Calculations on Pb₃CaBa₂O₉ in P-3m1 with SevenNet-0 (machine-learned potential) yield a cell volume of 241.9 Å³, a number of atoms in the cell of 15 and a volume per atom of 16.13 Å³.
With r2SCAN+rVV10, we obtain for Ta₂O₇C in P1 a unit-cell volume of 135.8 Å³ and a number of formula units Z of 1.
Calculations on CrMg₅As₄ in P-3m1 with r2SCAN+rVV10 yield a unit cell volume of 205.9 Å³, a number of atoms in the cell of 10 and a volume per atom of 20.59 Å³.
Calculations on PbNb2O6 in C2/c with DFT (r2SCAN) yield a volume of the conventional unit cell (Z = 4) of 475.9 Å³.
With DFT (r2SCAN), we obtain for Pd2AlSi in P21 a unit cell volume of 112.7 Å³ and a number of formula units Z of 2.
With DFT-PBE, we obtain for Ga₃InP₄ in Pm a volume of the unit cell of 177.5 Å³ and a number of atoms in the cell of 8.
With SevenNet-0 (machine-learned potential), we obtain for ZrSi₅C₄Ge₂ in P3m1 a unit cell volume (Z = 1) of 172.4 Å³.
Calculations on Li2TlSbO4 in I-42m with GAM yield a cell volume V of 246.5 Å³ and a number of formula units Z of 2.
With r2SCAN+D3(BJ)-ATM, we obtain for Ti₂AlCuO₆ in R3 a conventional cell volume (hexagonal axes, Z = 3) of 291.3 Å³ and a volume per atom of 9.711 Å³.
Calculations on ilmenite-type MnGeO₃ with hybrid DFT (HSE06) yield a unit-cell volume (hexagonal axes) of 312.3 Å³ and a number of formula units Z of 6.
Calculations on SnNiSrGe₂ in I4mm with DFT (r2SCAN) yield a unit cell volume (10 atoms) of 209.2 Å³.
Calculations on BaCa5 in C2/m with DFT (r2SCAN) yield a volume of the unit cell (Z = 2) of 556.8 Å³.